First-principles data

formula; space group; functional; E_f [eV per atom]
Ca3FeRhO6; R-3c; r2SCAN+U; -2.45